{"compound": "La2NbO4", "space_group": "Ama2", "method": "r2SCAN+rVV10", "net spin moment [μB per atom]": 0.00}